Simulation summary

Be$_3$AuPt$_2$Rh$_4$ (space group P4mm, no. 99)
functional: PBEsol
net moment: 0.00 μB/formula unit

V$_5$Si$_3$ (space group I4/mcm, no. 140)
functional: vdW-DF-cx
total magnetic moment: 0.00 μB per formula unit

DyGeBO5 (space group P31)
functional: PBEsol
remark: 4f moments left out
magnetic moment per formula unit: 0.00 μB

Cr$_2$Ti (space group I4/mmm, no. 139)
functional: r²SCAN
total magnetic moment: 0.00 μB per formula unit

TiSc$_2$N$_3$ (space group I4/mmm, no. 139)
functional: r2SCAN+rVV10
total spin moment: 0.00 μB/formula unit

Mn$_3$CrTe$_4$ (space group C2/m, no. 12)
functional: PBE
remark: another spin order may be lower
total spin moment: 0.86 μB per formula unit

Sc$_2$K$_2$Se$_3$S (space group R3m, no. 160)
functional: r2SCAN+rVV10
total spin moment: 0.00 μB/formula unit

VTiHfN$_3$ (space group Imm2, no. 44)
functional: r²SCAN
remark: another spin order may be lower
magnetic moment per formula unit: 1.67 μB

BaGa4 (space group I4/mmm)
functional: r²SCAN
total spin moment: 0.00 μB/formula unit

ThGe (space group Cmcm, no. 63)
functional: r²SCAN
magnetic moment: 0.00 μB/formula unit

TaRhO$_4$ (space group I4$_1$md, no. 109)
functional: r²SCAN
total spin moment: 0.00 μB per formula unit

Al$_3$NiZn$_2$O$_8$ (space group R3m, no. 160)
functional: r2SCAN+U
magnetic moment per formula unit: 3.00 μB

CaZr2N2 (space group P-3m1)
functional: r²SCAN
total magnetic moment per formula unit: 0.74 μB

MnI3 (space group P63/mcm)
functional: r2SCAN+rVV10
remark: another spin order may be lower
magnetic moment per formula unit: 4.00 μB

AlCoIr$_2$ (space group P3m1, no. 156)
functional: mBEEF
remark: another spin order may be lower
total spin moment: 1.99 μB per formula unit

Fe$_2$Pt (space group Fm$\bar{3}$m, no. 225)
functional: HSE12s
remark: another spin order may be lower
total magnetic moment: 7.98 μB per formula unit